tetragonal H4Li4Rh (I4/m, no. 87) was studied in DFT-r2SCAN, where its calculated band gap Eg equals 0.00 eV. monoclinic BeNb2O4 (Pm, no. 6) was studied in DFT-r2SCAN, where its calculated band gap Eg equals 1.41 eV. orthorhombic Cs2Ni3S4 (Fddd, no. 70) was studied in DFT-HSE06, where its calculated band gap Eg equals 2.44 eV. orthorhombic Cr3O8 (Pnnm, no. 58) was studied in DFT-r2SCAN, where its calculated band gap Eg equals 0.58 eV.